DFT results

Calculations on In2ZnGeN4 (Pc, No. 7) with r2SCAN yield a unit cell volume (16 atoms) of 213.1 Å³.